Calculated properties

According to DFT (r2SCAN), LaCuAu2 (C2/c) has an ε_2^inter(0.5 eV) of 67, an ε_2^inter(0.75 eV) of 38, an ε_2^inter(1 eV) of 25, an ε_2^inter(1.25 eV) of 21, an ε_2^inter(1.5 eV) of 19 and an ε_2^inter(2 eV) of 16.

According to r2SCAN shifted to the HSE06 gap, Ca3O9Si2Sn (P21/c) has a direct optical absorption onset E_onset at 1 μm⁻¹ of 5.68 eV, a calculated offset of the absorption onset above the band gap of 0.21 eV, a direct optical absorption onset E_onset at 10 μm⁻¹ of 6.41 eV, an α_direct at λ = 589 nm of 0.00 per μm and an ideal solar conversion efficiency of a 0.5 micron thick PV cell without phonon-assisted absorption of 0.0 %.

At the DFT (r2SCAN) level, AgSbSiO5 (Pnna) shows an energy offset between the first and second valence bands of 0.00 eV.

At the r2SCAN + SOC level, electrons in the conduction band of monoclinic Ga2S3 (Cc) shows a maximum PF/τ at room temperature of 8.0 ×10¹⁰ W/(m K² s), a maximum PF/τ at 600 K of 24 ×10¹⁰ W/(m K² s) and a maximum PF/τ at 900 K of 42 ×10¹⁰ W/(m K² s).

At the DFT (r2SCAN) level, a random solid solution of Al4C2.625Si0.375 (R-3m) (remark: The cell didn't keep the structure that is given, since its atoms lie 0.31 Å (rms) from their sites, so its values are those of a distorted form) shows a mean Al–C bond distance in the given structure of 2.10 Å and a mean Al–Si bond distance in the given structure of 2.46 Å.

At the r2SCAN+rVV10 with HSE06 band edges level, I4/mmm Th2N2Te(103) on Fm-3m GeTe(110) shows a valence band step from GeTe to Th2N2Te of -0.657 eV and a conduction band step from GeTe to Th2N2Te of 1.11 eV.

At the r2SCAN+U+rVV10 level, RbCo2RhCl8 (R-3) shows a Bader volume averaged over Rb sites of 28.5 Å3, a Bader volume averaged over Co sites of 12.7 Å3, a Bader volume averaged over Rh sites of 13.2 Å3 and a Bader volume averaged over Cl sites of 27.2 Å3.

At the DFT (r2SCAN) level, In7MgSr2 (P-4m2) shows a volumetric mass density of 5.85 g/cc.

At the hybrid DFT (HSE06) level, F7FeNa2Ni weberite shows a calculated bandgap of 3.71 eV.

At the DFT (r2SCAN) level, fcc Cu shows a bulk modulus of 164 GPa. Experimentally, it has a bulk modulus of 140 GPa (293 K, soft).

According to DFT (r2SCAN), CuGaMg2Se4 (I-42m) (uniaxial strain ∥ [110]: +2.4%) has a lowest zone-center optical phonon frequency (negative if imaginary) of 66.05 cm-1, an average high-frequency dielectric constant of 6.148 and an orientationally averaged refractive index in the long-wavelength limit of 2.479.

According to r2SCAN+rVV10, amorphous Te77Ga17Se6 (remark: a learned potential made the glass) has a harmonic lattice specific heat C_V at 500 K of 0.215 J g⁻¹ K⁻¹ and a harmonic lattice specific heat C_V at 600 K of 0.216 J g⁻¹ K⁻¹.

According to mBEEF, Mn4ScTi (F-43m) ((111)-plane biaxial strain: -1%) (remark: doubtful) has a calculated bandgap of 0.00 eV.

According to r2SCAN with HSE06 band edges, nickel on the zirconium site in MgN2Zr (R-3m) (remark: further charges may be stable) has a (−/0) CTL above the VBM of 0.92 eV, a (−/0) CTL below the CBM of 1.12 eV, a (2−/−) CTL above the VBM of 0.95 eV and a (2−/−) CTL below the CBM of 1.09 eV.

At the DFT (r2SCAN) level, γ-MoNi3 (remark: without LO-TO splitting) shows a highest Γ-point phonon frequency of 275 cm-1.

At the DFT (PBEsol) level, O5V2 (Fdd2) (remark: doubtful) shows an a-axis length of 10.03 Å and a c lattice constant of 5.832 Å.

According to r2SCAN + SOC, TlH2SCl (Pmma) has a valence-band spin splitting of 0.00 meV, a linear-in-k valence-band spin-splitting parameter of 0.00 eV Å, a conduction band spin-splitting energy of 0.00 meV and a k-linear conduction-band spin-splitting coefficient of 0.00 eV Å.

At the r2SCAN + SOC level, CaO4Zn3 (Amm2) shows an equilibrium electron-hole pair density of the undoped crystal at 900 K of 3.3e+15 cm⁻³.

According to DFT (r2SCAN), CoGaNi3Ti2Zn (R3m) has a net magnetic moment μ of 0.00 μ_B/atom.

According to hybrid DFT (HSE06), AlNbO4 (F-43m) has a calculated minimum direct band gap of 6.58 eV and a calculated band gap including spin-orbit coupling of 6.58 eV.

According to DFT (r2SCAN), H4PdSr (Immm) (shear strain of +1.5% between the [001] and [100] directions) has a ΔE vs. the undeformed cell of 0.086 meV/atom and a σ_shear of 0.148 GPa.

At the DFT (r2SCAN) level, AgAsO8V2 (P-3m1) shows an As 4p orbital occupancy per atom of 1.0, a VBM-referenced center of mass of the occupied As 4p partial DOS of -6.78 eV, an O 2p orbital occupancy per atom of 4.8 and a VBM-referenced center of mass of the occupied O 2p partial DOS of -3.11 eV.

According to hybrid DFT (HSE06), a vacant indium site in AlInN2 (Pna21) has a (−/0) CTL above the VBM of 1.64 eV, a (−/0) CTL below the CBM of 1.13 eV, a (2−/−) CTL above the VBM of 1.90 eV, a (2−/−) CTL below the CBM of 0.88 eV, a (3−/2−) CTL above the VBM of 2.35 eV and a (3−/2−) CTL below the CBM of 0.42 eV.

At the r2SCAN with HSE06 band edges level, Fe on Nb's site in fergusonite YNbO4 (C2/c) shows a (3−/2−) CTL above the VBM of 4.71 eV.

At the r2SCAN+DMFT at 600 K with a fixed double counting level, LuTaC2 (R-3m) shows a spectral weight on magnetic ions normalised to the total at the poorer edge of the DMFT energy gap, assigned 0 if there is no gap or a broad band sets it of 0.00 %.

At the optB86b-vdW level, N5P3Pt4 (R3) (remark: doubtful: it includes the strain energy of another functional's geometry) shows a ΔH_mix relative to PtN2 (Pa-3) and PtP2 (Pa-3) of 6.594 meV/atom.

At the DFT (r2SCAN) level, Mn4Pt5Rh4 (I4/m) shows a Mn 3d contribution to N(E_F) in states per eV per Mn atom of 0.33, a Rh 4d contribution to N(E_F) in states per eV per Rh atom of 1.34 and a Pt 5d contribution to N(E_F) in states per eV per Pt atom of 0.62.

At the DFT (r2SCAN) level, the XPS O 1s signal of Ba3Lu2O6 (I4/mmm) (reference: IrO2, in space group 136) shows a BE relative to the VBM of 527.69 eV, a XPS chemical shift of -2.31 eV, an initial-state contribution to the core-level shift of -3.74 eV and a screening contribution to the core-level shift of 1.43 eV.

At the HISS+SOC level, Au2HgSiS4 (I-42m) shows an effective mass of electrons of 0.17 m_e.

At the r2SCAN+rVV10 level, SrSn2As2(0001) on top of BaTiF6(11-20) shows a shortest nearest-neighbor distance across the interface of 2.96 Å and an interface dipole of -0.962 eV.

According to DFT (r2SCAN), GeTi (P213) (non-spin-polarized) has a formation energy of -0.46 eV atom⁻¹.

At the DFT (r2SCAN) level, Ca3PdSr (Amm2) shows an unscreened free-carrier plasma energy ħω_p of 2.81 eV, a minimum principal-axis bare plasma energy ħω_p,min of 2.53 eV, an energy of the lowest plasmon mode of 8.93 eV, a plasmonic quality factor −ε_1/ε_2 at 633 nm of 1.6, a solar absorptivity of the opaque material of 32 % and a daylight transmission at 10 nm thickness of 60 %.